PtAg5 (#189) by EAM (force field) -> cell volume V 98.01 Å³, number of formula units Z 1, volume per atom 16.34 Å³
Zr6FeNi (#69) by PBEsol -> cell volume V (Z = 4) 601.4 Å³
K3NaSn3Se8 (#125) by optB86b-vdW -> cell volume V (30 atoms) 903.3 Å³
Hf3Zr2Ge4 (#14) by r²SCAN -> cell volume V 338.9 Å³, number of formula units Z 2